Task: estimate the r²SCAN+rVV10 result for Nb₃SeI₄Br₃ (P3m1, no. 156).
Answer: hole mass (in the ab plane) 6.3 m_e and hole mass (along c) 8.3 m_e